DFT results

[DFT-r2SCAN] amorphous Mo32Ni50W18 (remark: a learned potential made the glass; some cells are partly ordered; not converged): thermoelectric power at room temperature = 2.0 uV/K
[DFT-r2SCAN] amorphous Mo9Nb31Ni60 (remark: a learned potential made the glass; not converged): thermoelectric power at room temperature = 1.9 uV/K
[DFT-r2SCAN] amorphous B15Ni42P8W35 (remark: a learned potential made the glass; not converged): thermoelectric power at room temperature = 1.5 uV/K